Computed values

* MoSi2-type Au2Al (I4/mmm, tetragonal): PBEsol+D3(BJ) conventional cell volume (Z = 2) 94.55 Å³